Calculated properties

Mg2Sn3Ge3O8 (space group Pm); PBEsol (remark: doubtful: the cell and its end members may not have kept one structure); mixing enthalpy with respect to P21/m MgSn3O4 and P21/m MgGe3O4 4.471 meV/atom